DFT results

NiFeF4 in Pnc2 was studied in r²SCAN+U, where its avg. spin mag. moment per Ni (own + induced) equals 2 Bohr magnetons and its avg. spin mag. moment per Fe (own + induced) equals 4 Bohr magnetons. Within HSE06, InAl₂P₂Sb in Imm2, #44 is found to have a lattice constant a of 4.101 Å, a lattice parameter b of 4.142 Å, a unit cell dimension c of 17.49 Å, a D_calc of 3.940 g/cc, a mean distance to the closest neighbouring atom of 2.473 Å and a minimum nearest-neighbour distance of 2.407 Å. Within r²SCAN+U, Rb₂UBr₂Cl₄ in C2/m, #12 is found to have a mh at 5° to [100] of 12 m_e, a hole effective mass along b of 22 m_e and a hole effective mass at 5° from the normal to the ab plane of 46 m_e. Within r²SCAN + spin-orbit coupling, holes in the valence band of ThAgPO in P4/nmm, #129 (remark: The undoped crystal's own electrons and holes change the coefficient by 10 μV/K or more up to 10¹⁸ per cm³ at 300 K, up to 10¹⁹ at 600 K and up to 10¹⁹ at 900 K, and the second set's often at heavier doping and lower temperature too. Those values hang on the gap, and on giving electrons and holes the same relaxation time. r2SCAN usually makes a gap too narrow. HSE06 gives these bands a gap of 0.30 eV) is found to have a Seebeck coefficient α for a doping density of 1e+18/cm³ at 600 K of 4 uV/K, a Seebeck coefficient α for a doping density of 1e+19/cm³ at 600 K of 155 uV/K and a Seebeck coefficient α for a doping density of 1e+20/cm³ at 600 K of 121 uV/K. copper magnesium indium sulfide (CuMg₂InS₄) in I-42m, #121 was studied in r²SCAN, where its Fröhlich α for holes equals 1.6 and its electron Fröhlich coupling constant equals 0.51. Within r²SCAN, lanthanum palladium zinc silicide (La₃Pd₂Zn₂Si₄) in Immm, #71 is found to have a volume-normalised absorption cross-section of a small spherical particle in water over 400–700 nm of 14 μm²/μm³ and a volume-normalised absorption cross-section of a small spherical particle in water over 700–1350 nm of 6.6 μm²/μm³. strontium tantalum phosphide (Sr₂TaP₂) in P4/nmm, #129 was studied in r²SCAN, where its net spin moment equals 0.00 μB per atom. Within DD-RSH-CAM, Li₇O₂I₃ in I4/mmm, #139 is found to have a calculated smallest direct gap of 6.755 eV. HfAu2CuZn2 in C2/m was studied in r²SCAN+SOC, where its D(E) averaged from about 0.4 eV below to about 0.4 eV above EF equals 0.439 states/eV per atom. A native O interstitial in strontium zirconium oxide (Sr₂ZrO₄) in Pbam, #55 was studied in r²SCAN with HSE06 band edges (remark: further charges may be stable), where its ZPL position for electron capture by a center of charge 0 equals 2.85 eV and its classical electron capture barrier for charge state 0 equals 0.00 eV. Hg2PO3F in Ibam was studied in r²SCAN, where its formation energy from the elements equals -1.67 eV atom⁻¹. the Y-Mg-Ni-Ga compound Y₂MgNi₄Ga₃ in P-4m2, #115 was studied in r²SCAN, where its C11 equals 130 GPa, its C12 equals 81.1 GPa, its C13 equals 103 GPa, its C33 equals 136 GPa, its C44 equals 43.5 GPa and its C66 equals 49.5 GPa. Sr₂AlO₃H in I4mm, #107 (at 12 gigapascals) was studied in HSE06+BSE, where its Eb^exc of the direct-exciton ground state equals 0.613 eV, its lowest bright exciton energy equals 5.494 eV and its refractive index n at 589 nm with electron-hole interaction equals 2.033. RbNpO2(CO3) in Pmn21 was studied in r²SCAN+U, where its energy above the ground-state hull equals 0.0 meV/atom and its D_calc equals 4.84 g/cc. Within HSE06, tantalum niobium tungsten carbide (Ta₂NbWC₃) in R3m, #160 (remark: doubtful: it includes the strain energy of another functional's geometry) is found to have a formation energy from the elements of -0.51 eV atom⁻¹. Within r²SCAN, zirconium indium tin nitride (Zr₄InSnN₂) in P-6m2, #187 is found to have a spectral reflectance R(λ) at 450 nm of 55 %, a spectral reflectance R(λ) at 550 nm of 53 %, a spectral reflectance R(λ) at 633 nm of 53 % and a spectral reflectance R(λ) at 650 nm of 53 %.